Calculated properties

With r2SCAN, we obtain for KBiF6 (potassium hexafluorobismuthate) [P42/mcm, tetragonal] a magnetic moment per atom of 0.00 μB per atom.
With r2SCAN, we obtain for Sr2SbBr [R-3m] a magnetic moment per atom of 0.00 μB per atom.